First-principles data

According to r2SCAN+U, K$_3$NaNp$_2$O$_6$ (space group C2/c) has a sizes of spin moments (with spin-orbit coupling, Np) of 2.50 μB and a net spin moment (with spin-orbit coupling) of 5.72 μB per formula unit.